With r²SCAN+rVV10, from the optical spectrum, we obtain for InNb₆S₈ (space group P3̄, trigonal) (wavelength: 633, thickness: 10) a Drude plasma frequency of 2.58 eV.

With r²SCAN+rVV10, from the optical spectrum, we obtain for Mg₂PdIn₂ (space group P4/mmm, tetragonal) a Drude plasma frequency of 6.53 eV.

Calculations on YNiSi3 (space group Cmmm) (wavelength: 200, thickness: 10) with r²SCAN, from the optical spectrum yield a Drude plasma frequency of 4.19 eV.

Calculations on Cu₂ZnGa (space group Pnma, orthorhombic) (wavelength: 633, thickness: 10) with r²SCAN, from the optical spectrum yield a Drude plasma frequency of 7.92 eV.

With r²SCAN+rVV10, from the optical spectrum, we obtain for NaLi₄Sb₄ (space group Immm, orthorhombic) a Drude plasma frequency of 5.79 eV.

With r²SCAN, from the optical spectrum, we obtain for MgPt (space group P213) a Drude plasma frequency of 5.07 eV.

With r²SCAN, from the optical spectrum, we obtain for Ta₂N₃ (space group P4̄m2, tetragonal) a Drude plasma frequency of 4.04 eV.

Calculations on MgCuAl (space group Pnma, orthorhombic) with r²SCAN+rVV10, from the optical spectrum yield a Drude plasma frequency of 5.93 eV.

With r²SCAN, from the optical spectrum, we obtain for Li₂MgPt₂Al₃ (space group P4̄m2, tetragonal) a Drude plasma frequency of 6.76 eV.

With r²SCAN, from the optical spectrum, we obtain for LiZrCu₄ (space group F4̄3m, cubic) a Drude plasma frequency of 4.05 eV.

With r²SCAN, from the optical spectrum, we obtain for Heusler AgAuZn₂ a Drude plasma frequency of 9.30 eV.

Calculations on Ca₂HfN₂H (space group P3̄m1, trigonal) (wavelength: 1550, thickness: 10) with r²SCAN, from the optical spectrum yield a Drude plasma frequency of 3.49 eV.

Calculations on Y2PtZn (space group Fm-3m) with r²SCAN, from the optical spectrum yield a Drude plasma frequency of 4.13 eV.

Calculations on SnTa₂MoS₆ (space group P6̄m2, hexagonal) (wavelength: 633, thickness: 10) with r²SCAN, from the optical spectrum yield a Drude plasma frequency of 3.46 eV.

With r²SCAN, from the optical spectrum, we obtain for BaTl₆ (space group R3̄m, rhombohedral) a Drude plasma frequency of 5.53 eV.

Calculations on cubic perovskite BaMoO₃ with r²SCAN, from the optical spectrum yield a Drude plasma frequency of 3.16 eV.